DFT results

r²SCAN+rVV10 predicts that Ba2SnMnO6 (Fm-3m) (remark: not the ground state) has a cell volume V (Z = 4) of 512.1 Å³.

r2SCAN predicts that KNaBa2V2O8 (P-3m1) has a cell volume V of 225.7 Å³ and a number of formula units Z of 1.